Computed values

Calculations on ordered TiSi<sub>0.75</sub>Ge<sub>0.25</sub> in #10 with PBEsol yield a unit cell volume of 116.4 Å³ and a number of atoms in the cell of 8.